Sb₂OSe₂ (C2/m, #12) was studied in r2SCAN+rVV10, where its electron affinity of an isolated layer equals 3.48 eV, its monolayer thickness between outermost atomic centers equals 3.48 Å, its d_interlayer (bulk) equals 5.53 Å and its minimum interatomic separation between neighbouring layers equals 3.55 Å.